Calculated properties

SiF4 [I-43m]
functional: r²SCAN+D3(BJ)
remark: doubtful
unit cell volume: 148.3 Å³
number of atoms in the cell: 10

Cd₅S₄Se [I4̄]
functional: hybrid DFT (HSE06)
unit cell volume: 523.0 Å³
number of formula units Z: 2

thorium uranium osmium boride ThUOs₆B₂ [Fm3̄m]
functional: DFT (r2SCAN)
unit cell volume (40 atoms): 603.6 Å³

LiGeN [P6₃mc]
functional: DFT (PBEsol)
unit cell volume (6 atoms): 71.55 Å³

BaSrTa₂N₂O₄ [I4mm]
functional: r²SCAN+D3(BJ)-ATM
unit cell volume: 275.1 Å³
number of atoms in the cell: 20

tantalum cobalt arsenide TaCoAs₂ [P6₃/mmc]
functional: r²SCAN+rVV10
unit cell volume (8 atoms): 122.5 Å³
volume per atom: 15.31 Å³

CuAuIn4 [P4/mmm]
functional: WC
unit cell volume: 134.2 Å³
number of atoms in the cell: 6

nickel tungsten oxide Ni₂WO₆ [P4₂/mnm]
functional: r²SCAN+U
unit cell volume: 181.1 Å³
number of formula units Z: 2